formula  space group  case  method  result
Y2Co2Ga  P4/mbm  -  PBEsol+DMFT  electronic heat capacity coefficient γ 18.330 mJ/(mol K²)
Ti₂NbTe₄  C2/m  (001) biaxial strain, ε_∥ = +2.25%, ε_⊥ = 0  PBEsol+DMFT  electronic heat capacity coefficient γ 38.542 mJ/(mol K²)
V5GeB2  I4/mcm  -  DFT (r2SCAN)  energy above hull 0.0 meV/atom; cohesive energy 5.63 eV/atom; states at Fermi level 0.44 per eV per atom; unenhanced Sommerfeld coefficient 8.24 mJ/(mol K²); density 6.40 g/cm³
LuAgPb  P-62m  -  DFT (r2SCAN)  energy above hull 20 meV/atom; cohesive energy 3.70 eV/atom; states at Fermi level 0.12 per eV per atom; unenhanced Sommerfeld coefficient 0.87 mJ/(mol K²); density 11.49 g/cm³; formation energy with spin-orbit coupling -0.376 eV/atom
Ca10(AsO4)6Se  P-3  -  DFT (r2SCAN)  vibrational entropy (50 K) 66 J/(mol K); vibrational entropy (100 K) 242 J/(mol K); vibrational entropy (200 K) 594 J/(mol K); vibrational entropy (298 K) 877 J/(mol K); vibrational entropy (600 K) 1484 J/(mol K); vibrational entropy (1000 K) 1976 J/(mol K)
FeIr₂  C2/m  -  DFT (r2SCAN)  energy above hull 65 meV/atom; cohesive energy 6.38 eV/atom; states at Fermi level 0.79 per eV per atom; unenhanced Sommerfeld coefficient 5.58 mJ/(mol K²); density 17.95 g/cm³; formation energy with spin-orbit coupling -0.082 eV/atom
ZrTi5Ru4  P4/mmm  -  DFT (r2SCAN)  energy above hull 26 meV/atom; cohesive energy 6.08 eV/atom; states at Fermi level 0.41 per eV per atom; unenhanced Sommerfeld coefficient 9.8 mJ/(mol K²); density 7.90 g/cm³
BaMo₃As₃  P6₃/m  -  DFT (r2SCAN)  energy above hull 31 meV/atom; cohesive energy 4.50 eV/atom; states at Fermi level 0.61 per eV per atom; unenhanced Sommerfeld coefficient 10.01 mJ/(mol K²); density 6.70 g/cm³